| formula | symmetry | system | functional | result |
|---|---|---|---|---|
| Nb3HfC2P2 | P3m1 | - | r2SCAN | DOS near EF (about ±0.2 eV) 0.241 states/eV per atom |
| Pb2Se4H2 | P1 | - | r²SCAN + SOC | spin splitting of the valence band 87 meV; spin-splitting coefficient αVB 0.98 eV Å; conduction-band spin splitting 230 meV |
| AlSrF6 | R-3m | - | r2SCAN | real part of the dielectric constant at a wavelength of 633 nm 0.57; ε″(633 nm) 0.58 |
| Ga3Rh2 | P-3m1 | - | r2SCAN | ρ × λ (worst axis) 11.9 ×10⁻¹⁶ Ω m² |
| Sc8PdIn3 | P63mc | - | r2SCAN | density of states at the Fermi energy 0.49 per eV per atom |
| SnInPtCa | C2/m | - | r2SCAN | average interband contribution to Im(ε) in the 800–2500 nm range 27 |
| NpNdO4 | R-3m | - | r²SCAN shifted to the HSE06 gap | ordinary refractive index at 589 nm 2.41; index of refraction for c-polarized light (589 nm) 2.34 |
| Zn6Cd2S5Se3 | P3m1 | - | PET-OMat-S (machine-learned potential) | minimum optical phonon frequency ω_min at the Γ point (imaginary modes negative) 22.26 1/cm; mean κ_lat (T = 300 K) 4.293 W m⁻¹ K⁻¹; κph(300 K) perpendicular to the c axis 4.902 W m⁻¹ K⁻¹; lattice thermal conductivity κL along c at 300 K 3.077 W m⁻¹ K⁻¹; direction-averaged lattice contribution to the thermal conductivity at 300 K with every element isotopically pure 4.404 W m⁻¹ K⁻¹ |
| Ti3Sn7O20 | Cmmm | at 300 K | r2SCAN | lattice contribution to the thermal conductivity parallel to a 16 W m⁻¹ K⁻¹; κ_lat (b axis) 15 W m⁻¹ K⁻¹; lattice thermal conductivity along the c axis 19 W m⁻¹ K⁻¹ |
| AgMo4 | I4/m | - | SevenNet-l3i5 (machine-learned potential) | V/N 16.3 A^3/atom |
| Y3Ga2N5 | R3m | - | r²SCAN+D3(BJ)-ATM | hole conductivity effective mass (directional harmonic mean) 4.345 m0 |
| C3H20N4S10 | Fmm2 | at 1 GPa | HSE06+D3(BJ) | calculated band gap Eg 2.50 eV |
| KSbSeTe | R3m | - | LDA | calculated Eg (direct) 1.243 eV |
| CoTi3 | Pnma | - | r2SCAN | magnetization M 0.09 μB per atom |
| Ga6RhCa2 | C2/m | - | r2SCAN | zz component of the Ca electric-field-gradient tensor in its principal axis system 0.81 ×10²¹ V/m²; η of the EFG at Ca 0.40; magnitude of the Ca quadrupole coupling constant 0.794 MHz; position of the highest-frequency peak in the calcium NQR spectrum 0.167 MHz; zz component of the Rh electric-field-gradient tensor in its principal axis system 2.69 ×10²¹ V/m²; η of the EFG at Rh 0.05 |
| InSb2Se2S2Cl | C2/m | - | r²SCAN, of the electrons alone, at long wavelengths | optical anisotropy Δn 0.510; refr. index 3.077 |